Crystal, Space group, Theory, Remark, Result
Sr4AgSn, C2/c, DFT-r2SCAN, -, energy above hull 85 meV/atom; cohesive energy 2.61 eV/atom; density 3.94 g/cm³; formation energy with spin-orbit coupling -0.390 eV/atom
Li5Ti3S8, R-3m, DFT-r2SCAN, -, shear modulus 41.4 GPa; Young's modulus 101 GPa
BeZnS₂, Pmn2₁, DFT-r2SCAN, -, bulk over shear modulus 1.76; longitudinal sound speed 6.67 km/s; transverse sound speed 3.80 km/s; mean sound speed 4.22 km/s; Debye temperature 490 K; minimum lattice thermal conductivity 1.2 W/(m K)
Ga₄AgCu, P4/mmm, DFT-r2SCAN, -, volume 17.5 Å³ per atom
TiNiY₂O₆, R3, r2SCAN+U shifted to the HSE06 gap, -, refractive index at long wavelengths 2.10; electronic permittivity 4.42; refractive index at 589 nm 2.15; birefringence at long wavelengths 0.050; birefringence at 589 nm 0.053; Abbe number 29
HfIrAl, Cmcm, DFT-r2SCAN, -, shear modulus 82.0 GPa; Young's modulus 215 GPa; Poisson ratio 0.31; density 13 g/cm³; hydrostatic bulk modulus 187 GPa; universal anisotropy index 0.65
Sn₂GaHf, I4/mmm, rSCAN, -, density of states within about 0.4 eV of the Fermi level 0.559 states/eV per atom
marcasite-type NiSe2, Pnnm, DFT-PBEsol, -, bulk modulus 109 GPa
AlRh₂Sc, P4/mmm, DFT-r2SCAN, -, field gradient Vzz (Al) 0.96 ×10²¹ V/m²; field gradient's asymmetry (Al) 0.00; quadrupole coupling size (Al) 3.39 MHz; highest NQR line (Al) 1.02 MHz
RuIrSr₄O₈, Cmmm, rVV10, -, density of states within about 0.4 eV of the Fermi level 0.353 states/eV per atom; spin polarisation near the Fermi level -12.39 %; largest spin moment on one atom 1.352 μB
Sc7As3, I4/mcm, DFT-r2SCAN, the magnetic order is undecided, magnetic moment 0.00 μB per atom
SrGe₂As₂, P4₂mc, r2SCAN+rVV10, -, bulk over shear modulus 1.81; longitudinal sound speed 4.28 km/s; transverse sound speed 2.42 km/s; mean sound speed 2.69 km/s; Debye temperature 274 K; minimum lattice thermal conductivity 0.59 W/(m K)